DFT results

Al3AgAs2Se2 (Fmm2) by r2SCAN meta-GGA → compression modulus 67 GPa
TeSeO4 (Cc) by r2SCAN+rVV10 → compression modulus 38 GPa